When Sc2Pd2Ga intermetallic (space group C2/c, no. 15) is calculated with r2SCAN, the unscreened plasma energy of free electrons is 2.61 eV, the least unscreened plasma energy over polarisations is 2.36 eV, the lowest plasmon is 12.52 eV, the plasmonic quality −ε1/ε2 at 633 nm is 0.34, the sunlight absorbed by an opaque piece is 41 % and the daylight through a 10 nm film is 35 %.

When amorphous Co48Fe31B15Zr6 is calculated with r2SCAN (remark: a learned potential made the glass), the density is 7.899 g/cm³ and the formation energy is -0.018 eV/atom.

When V4CoIr3 (space group I4/mmm) is calculated with r2SCAN, the states at Fermi level with spin-orbit coupling is 0.82 per eV per atom and the cohesive energy with spin-orbit coupling is 5.73 eV/atom.

We ran r2SCAN on V3Mn5Si16 (space group P21/m) and found that its shear modulus is 160 GPa and its Young's modulus is 378 GPa.

When SrAg4Sb2 (space group R-3m) is calculated with r2SCAN, the net magnetic moment is 0.00 μB per atom.

We ran r2SCAN on the lanthanum copper manganese selenide LaCuMnSe3 (space group P2_1/m, no. 11) (at T = 300 K) and found that its frequency below which heat is carried in 100 nm grains (50%) is 44 cm-1 and its frequency below which heat is carried in 100 nm grains (90%) is 114 cm-1.

We ran r2SCAN on Ca2Ga6Al (space group P-3m1) and found that its quadrupole coupling size (Ga) is 20.1 MHz, its highest NQR line (Ga) is 10.9 MHz, its field gradient Vzz (Al) is -0.89 ×10²¹ V/m², its field gradient's asymmetry (Al) is 0.00, its quadrupole coupling size (Al) is 3.15 MHz and its highest NQR line (Al) is 0.946 MHz.

We ran r2SCAN on the samarium cobalt germanide SmCoGe2 (space group Cmcm, no. 63) and found that its elastic constant (C11) is 177 GPa, its elastic constant (C12) is 77.2 GPa, its elastic constant (C13) is 60.0 GPa, its elastic constant (C22) is 199 GPa, its elastic constant (C23) is 93.2 GPa and its elastic constant (C33) is 192 GPa.

When YbPdIn intermetallic (space group P-62m, no. 189) is calculated with r2SCAN, the formation energy is -0.83 eV per atom.

We ran SCAN+rVV10 on the scandium yttrium nitride Sc3YN2 (space group P6_3/mmc, no. 194) ((0001)-plane biaxial strain: +2.4%) and found that its density of states within about 0.4 eV of the Fermi level is 0.771 states/eV per atom.

We ran r2SCAN on Ruddlesden-Popper Sr4Ru3O10 (space group I4/mmm, no. 139) and found that its states at the Fermi level per eV per atom of its element (Sr 4d) is 0.022, its states at the Fermi level per eV per atom of its element (Ru 4d) is 0.66 and its states at the Fermi level per eV per atom of its element (O 2p) is 0.080.

We ran r2SCAN on AgAu5Zn4 intermetallic (space group P4/mmm, no. 123) and found that its plasma frequency is 8.33 eV, its rms Fermi velocity is 13.2 ×10⁵ m/s, its resistivity times mean free path is 9.61 ×10⁻¹⁶ Ω m², its lowest plasma frequency is 7.65 eV, its highest plasma frequency is 8.64 eV and its resistivity times mean free path along best axis is 8.74 ×10⁻¹⁶ Ω m².

When YMg2Pd4Zn intermetallic (space group R-3m, no. 166) is calculated with r2SCAN, the width of hyperbolic range is 0.00 eV and the mean interband ε2 from 800 to 2500 nm is 24.

When the junction between InxGa1−xAs (x = 0.5625) and InxGa1−xSb (x = 0.25), pseudomorphic on InAs(001) is calculated with HSE06 + SOC, the electron barrier from the first layer into the second is 0.737 eV, the hole barrier from the first layer into the second is -0.533 eV, the calculated first layer's gap is 0.208 eV and the calculated second layer's gap is 0.411 eV.

We ran r2SCAN on NiPd3Co4 intermetallic (space group C222, no. 21) and found that its net magnetic moment is 1.20 μB per atom.

We ran r2SCAN on the calcium magnesium sulfide CaMg2S3 (space group P-3m1, no. 164) and found that its highest phonon frequency is 387 cm-1, its highest longitudinal phonon frequency at gamma is 387 cm-1, its mean phonon frequency is 217 cm-1, its Debye temperature of the mean phonon frequency is 416 K, its widest phonon gap is 0 cm-1 and its zero point energy is 40.3 meV/atom.